Crystal  Method  Remark  Result
amorphous 63.9Ta2O5-27.9TiO2-8.2SiO2 (mol%)  r2SCAN with HSE06's shift  a learned potential made the glass  theoretical E_Tauc 4.401 eV; refractive index at 633 nm 2.122
amorphous 39.9Nb2O5-30.8PbO-29.4BaO (mol%)  r2SCAN with HSE06's shift  a learned potential made the glass  theoretical E_Tauc 4.000 eV; refractive index at 633 nm 2.051
amorphous Si0.78Al0.22O1.087N0.535  r2SCAN with HSE06's shift  a learned potential made the glass  theoretical E_Tauc 5.427 eV; refractive index at 633 nm 1.703
amorphous 60.3SiO2-27.9TiO2-11.7La2O3 (mol%)  r2SCAN with HSE06's shift  a learned potential made the glass  theoretical E_Tauc 4.44 eV; refractive index at 633 nm 1.831
amorphous 82.3SiO2-13.5TiO2-4.2Al2O3 (mol%)  r2SCAN with HSE06's shift  a learned potential made the glass  theoretical E_Tauc 4.694 eV; refractive index at 633 nm 1.550
amorphous 88.7Ta2O5-11.3SiO2 (mol%)  r2SCAN with HSE06's shift  a learned potential made the glass  theoretical E_Tauc 4.713 eV; refractive index at 633 nm 2.059
amorphous Si83Zr17 oxynitride with 76% N  r2SCAN with HSE06's shift  a learned potential made the glass  theoretical E_Tauc 3.788 eV; refractive index at 633 nm 2.062
amorphous As29Se71  r2SCAN with HSE06's shift  a learned potential made the glass; this method failed a lab check: Tauc gap, between like materials  theoretical E_Tauc 1.552 eV
amorphous Si0.85Mg0.15O1.611N0.159  r2SCAN with HSE06's shift  a learned potential made the glass  theoretical E_Tauc 6.327 eV; refractive index at 633 nm 1.556
amorphous Al40Si40Ba20 oxide  r2SCAN with HSE06's shift  a learned potential made the glass  theoretical E_Tauc 6.30 eV; refractive index at 633 nm 1.596
amorphous Ge46Se49Te5  r2SCAN with HSE06's shift  a learned potential made the glass; this method failed a lab check: Tauc gap, between like materials  theoretical E_Tauc 0.990 eV
amorphous 64.8HfO2-25.3SiO2-6Ta2O5-3.8La2O3 (mol%)  r2SCAN with HSE06's shift  a learned potential made the glass  theoretical E_Tauc 5.268 eV; refractive index at 633 nm 1.955
amorphous 87SnO2·6.8Ga2O3·6.2In2O3  r2SCAN with HSE06's shift  a learned potential made the glass  theoretical E_Tauc 2.232 eV; refractive index at 633 nm 2.070
amorphous Al0.57Hf0.43O1.59N0.084  r2SCAN with HSE06's shift  a learned potential made the glass  theoretical E_Tauc 5.248 eV; refractive index at 633 nm 1.915
amorphous 81HfO2-19Lu2O3 (mol%)  r2SCAN with HSE06's shift  a learned potential made the glass  theoretical E_Tauc 5.467 eV; refractive index at 633 nm 2.054
amorphous 79.5ZrO2-13.9Y2O3-6.6Nb2O5 (mol%)  r2SCAN with HSE06's shift  a learned potential made the glass  theoretical E_Tauc 4.617 eV; refractive index at 633 nm 2.163